{"compound": "LaBr2 (lanthanum dibromide)", "space_group": "#139", "method": "r²SCAN, with independent particles", "thin-film extinction coefficient (k) at λ = 193 nm": 1.05, "film RI at 193 nm": 2.88}
{"compound": "Gd6WO12", "space_group": "#148", "method": "r²SCAN with the gap of HSE06, with independent particles", "thin-film extinction coefficient (k) at λ = 193 nm": 0.65, "film RI at 193 nm": 2.31}
{"compound": "Pb2Ti3O8", "space_group": "#12", "method": "r²SCAN with the gap of HSE06, with independent particles", "thin-film extinction coefficient (k) at λ = 193 nm": 1.00, "film RI at 193 nm": 2.33}
{"compound": "Ba3RuH6O", "space_group": "#127", "method": "r²SCAN with the gap of HSE06, with independent particles", "thin-film extinction coefficient (k) at λ = 193 nm": 1.26, "film RI at 193 nm": 2.33}
{"compound": "Na3HgBi", "space_group": "#160", "method": "r²SCAN+rVV10 with the gap of HSE06, with independent particles", "thin-film extinction coefficient (k) at λ = 193 nm": 1.46, "film RI at 193 nm": 0.70, "thickness giving an optical density (OD) of 3 at a wavelength of 193 nm [nm]": 79}
{"compound": "Sr16Al8Ta3Nb5O48", "space_group": "#123", "method": "r²SCAN with the gap of HSE06, with independent particles", "thin-film extinction coefficient (k) at λ = 193 nm": 1.20, "film RI at 193 nm": 2.24}
{"compound": "TaCuSi", "space_group": "Pnma", "method": "r²SCAN, with independent particles", "thin-film extinction coefficient (k) at λ = 193 nm": 2.47, "film RI at 193 nm": 2.32, "thickness giving an optical density (OD) of 3 at a wavelength of 193 nm [nm]": 42}